Computed values

crystal & space group & system & method & remark & solution energy E$_{sol}$ of the solute [eV] & E$_{sol}$(dopant) at the solubility limit [eV] & volume change per dopant atom [Å³] & E$_b$ (solute–vacancy) [eV] \\
\hline
Y$_{20}$CrSi$_{11}$ & #38 & dilute Cr dopant & DFT-r2SCAN & - & 1.03 & 1.03 & 6.0 & 0.02 \\
ScW7Mo24 & Fm-3m & dilute Sc solute & DFT-r2SCAN & with the Sc on Mo & -0.19 & -0.19 & 2.5 & 0.05 \\